Computed values

| Crystal | Symmetry | Functional | Result |
|---|---|---|---|
| orthorhombic Ba4AlSbO8 | Cmmm | DFT-r2SCAN | conduction-band Fröhlich electron–phonon coupling constant 2.17; electron-polaron binding energy Eb 128 meV; effective mass of the electron polaron 0.73 m0; average longitudinal optical (LO) phonon energy 57 meV |
| SrGa2O4 | P21/c | DFT-r2SCAN | conduction-band Fröhlich electron–phonon coupling constant 2.28; electron-polaron binding energy Eb 117 meV; effective mass of the electron polaron 0.59 m0; average longitudinal optical (LO) phonon energy 50 meV |
| tetragonal LaCuOS | P4/nmm | DFT-r2SCAN | conduction-band Fröhlich electron–phonon coupling constant 1.63; electron-polaron binding energy Eb 69 meV; effective mass of the electron polaron 0.91 m0; valence-band Fröhlich constant 2.09; polaron binding energy Ep (holes) 89 meV; hole polaron effective mass 1.7 m0 |
| triclinic PdSe6Br2 | P-1 | r2SCAN+rVV10 and r2SCAN | conduction-band Fröhlich electron–phonon coupling constant 1.41; electron-polaron binding energy Eb 16 meV; valence-band Fröhlich constant 1.03; polaron binding energy Ep (holes) 13 meV; hole polaron effective mass 1.5 m0 |
| orthorhombic Mg2NiO4 | Imma | r2SCAN+U | conduction-band Fröhlich electron–phonon coupling constant 1.35; electron-polaron binding energy Eb 96 meV; effective mass of the electron polaron 1.5 m0; valence-band Fröhlich constant 1.89; polaron binding energy Ep (holes) 138 meV; hole polaron effective mass 3.9 m0 |
| monoclinic K2LiBO3 | C2 | DFT-r2SCAN | conduction-band Fröhlich electron–phonon coupling constant 4.23; electron-polaron binding energy Eb 179 meV; effective mass of the electron polaron 1.5 m0; valence-band Fröhlich constant 18.2; average longitudinal optical (LO) phonon energy 40 meV |
| tetragonal AgBiMo2O8 | I-4 | DFT-r2SCAN | conduction-band Fröhlich electron–phonon coupling constant 5.07; electron-polaron binding energy Eb 206 meV; average longitudinal optical (LO) phonon energy 38 meV |
| BaErAgSe3 | Cmcm | r2SCAN+rVV10 and r2SCAN | conduction-band Fröhlich electron–phonon coupling constant 1.78; electron-polaron binding energy Eb 39 meV; effective mass of the electron polaron 0.90 m0; valence-band Fröhlich constant 1.61; polaron binding energy Ep (holes) 35 meV; hole polaron effective mass 0.67 m0 |
| rhombohedral TlInS2 | R-3m | DFT-r2SCAN | conduction-band Fröhlich electron–phonon coupling constant 1.10; electron-polaron binding energy Eb 28 meV; effective mass of the electron polaron 0.32 m0; valence-band Fröhlich constant 1.69; polaron binding energy Ep (holes) 45 meV; hole polaron effective mass 0.69 m0 |
| trigonal MgZn4S5 | P3m1 | DFT-r2SCAN | conduction-band Fröhlich electron–phonon coupling constant 0.611; electron-polaron binding energy Eb 27 meV; effective mass of the electron polaron 0.24 m0; average longitudinal optical (LO) phonon energy 44 meV |
| Au3VSe4 | P-43m | r2SCAN+rVV10 and r2SCAN | conduction-band Fröhlich electron–phonon coupling constant 0.502; electron-polaron binding energy Eb 6.9 meV; effective mass of the electron polaron 2.0 m0; valence-band Fröhlich constant 0.242; polaron binding energy Ep (holes) 3.3 meV; hole polaron effective mass 0.53 m0 |
| scheelite-type YVO4 | I4_1/a | DFT-r2SCAN | conduction-band Fröhlich electron–phonon coupling constant 4.37; electron-polaron binding energy Eb 313 meV; effective mass of the electron polaron 13 m0; valence-band Fröhlich constant 3.98; polaron binding energy Ep (holes) 283 meV; hole polaron effective mass 9.6 m0 |
| rhombohedral Sb2TeSe2 | R-3m | r2SCAN+rVV10 and r2SCAN | conduction-band Fröhlich electron–phonon coupling constant 0.310; electron-polaron binding energy Eb 5.4 meV; effective mass of the electron polaron 0.12 m0; valence-band Fröhlich constant 0.498; polaron binding energy Ep (holes) 8.6 meV; hole polaron effective mass 0.32 m0 |
| chalcopyrite AgAlS2 | I-42d | DFT-r2SCAN | conduction-band Fröhlich electron–phonon coupling constant 0.526; electron-polaron binding energy Eb 23 meV; effective mass of the electron polaron 0.27 m0; average longitudinal optical (LO) phonon energy 44 meV |
| cubic Ba2CaTeO6 | Fm-3m | DFT-r2SCAN | conduction-band Fröhlich electron–phonon coupling constant 2.52; electron-polaron binding energy Eb 133 meV; effective mass of the electron polaron 0.80 m0; valence-band Fröhlich constant 5.48; polaron binding energy Ep (holes) 305 meV; average longitudinal optical (LO) phonon energy 51 meV |
| K2Se2O7 | C2/c | DFT-r2SCAN | conduction-band Fröhlich electron–phonon coupling constant 4.18; electron-polaron binding energy Eb 157 meV; effective mass of the electron polaron 2.0 m0; valence-band Fröhlich constant 20.8; average longitudinal optical (LO) phonon energy 36 meV |